{"compound": "tin gallium fluoride SnGaF5", "space_group": "Immm, no. 71", "method": "SevenNet-l3i5 (machine-learned potential)", "volume of the unit cell (14 atoms) [Å³]": 228.4}
{"compound": "CrAs2", "space_group": "P63/mmc", "method": "DFT (LDA)", "volume of the unit cell (6 atoms) [Å³]": 98.13}
{"compound": "Mg10GdY", "space_group": "C2/m", "method": "MACE-MPA-0 (machine-learned potential)", "volume of the unit cell (24 atoms) [Å³]": 594.4}
{"compound": "SrOBr", "space_group": "C2/m", "method": "HSE06+D3", "volume of the unit cell (Z = 4) [Å³]": 302.6}
{"compound": "CuMn2GaO6", "space_group": "C2/c", "method": "r²SCAN+U", "volume of the unit cell [Å³]": 447.2, "number of atoms in the cell": 40}
{"compound": "intermetallic V5MnFe4", "space_group": "P4/mmm, no. 123", "method": "rVV10", "volume of the unit cell [Å³]": 120.5, "number of formula units Z": 1}
{"compound": "La4InTe3", "space_group": "Pm-3m", "method": "r²SCAN+rVV10", "volume of the unit cell [Å³]": 272.7, "number of formula units Z": 1}
{"compound": "Au2SbTe", "space_group": "P-6m2", "method": "r²SCAN+SOC", "volume of the unit cell [Å³]": 96.89, "number of atoms in the cell": 4, "volume per atom [Å³]": 24.22}
{"compound": "intermetallic TaW", "space_group": "Cmme, no. 67", "method": "EAM (force field)", "volume of the unit cell (Z = 4) [Å³]": 134.5}
{"compound": "gallium aluminum arsenide Ga7AlAs8", "space_group": "P-4m2, no. 115", "method": "DFT-PBEsol", "volume of the unit cell [Å³]": 362.8, "number of formula units Z": 1}
{"compound": "tungsten molybdenum carbide WMoC2", "space_group": "Pmm2, no. 25", "method": "DFT-r2SCAN", "volume of the unit cell [Å³]": 41.52, "number of formula units Z": 1}
{"compound": "silver gold cadmium antimonide AgAuCd2Sb2", "space_group": "R3m, no. 160", "method": "DFT-PBE", "volume of the unit cell (hexagonal axes) [Å³]": 446.6, "number of atoms in the cell": 18}
{"compound": "Zr6CO", "space_group": "P312, no. 149", "method": "MACE-MPA-0 (machine-learned potential)", "volume of the unit cell [Å³]": 149.4, "number of formula units Z": 1}
{"compound": "cadmium mercury zinc telluride Cd3HgZn2Te6", "space_group": "Cm, no. 8", "method": "DFT-HSE06", "volume of the unit cell (24 atoms) [Å³]": 794.4}
{"compound": "cesium gold oxide CsAuO2", "space_group": "Cmcm, no. 63", "method": "r²SCAN+rVV10", "volume of the unit cell (16 atoms) [Å³]": 376.2}
{"compound": "copper cadmium oxide Cu3CdO4", "space_group": "Pm-3n, no. 223", "method": "r²SCAN+U", "volume of the unit cell (Z = 2) [Å³]": 171.0}
{"compound": "potassium silver aluminum sulfide KAgAl2S4", "space_group": "I-42m, no. 121", "method": "DFT (LDA)", "volume of the unit cell [Å³]": 355.3, "number of formula units Z": 2}
{"compound": "chromium diphosphide", "space_group": "C2/m, no. 12", "method": "DFT-r2SCAN", "volume of the unit cell (12 atoms) [Å³]": 150.2}
{"compound": "platinum indium silicide PtInSi2", "space_group": "P2_1/m, no. 11", "method": "DFT-r2SCAN", "volume of the unit cell [Å³]": 1518, "number of atoms in the cell": 80}
{"compound": "cubic Laves phase CaNi2", "method": "DFT-PBEsol", "volume of the unit cell (Z = 8) [Å³]": 353.6}
{"compound": "Sn2GaNbO6", "space_group": "P4/mmm", "method": "DFT-PBEsol", "volume of the unit cell (10 atoms) [Å³]": 126.2}
{"compound": "Sc2Hf2Ir3", "space_group": "C2/m", "method": "PET-MAD-S 1.6 (machine-learned potential)", "volume of the unit cell (Z = 2) [Å³]": 265.9}
{"compound": "zinc blende aluminum arsenide", "method": "DFT-PBE", "volume of the unit cell [Å³]": 187.8, "number of formula units Z": 4}
{"compound": "MgZnGe2AsP3", "space_group": "P1, no. 1", "method": "r²SCAN+rVV10", "volume of the unit cell [Å³]": 171.3, "number of formula units Z": 1, "volume per atom [Å³]": 21.41}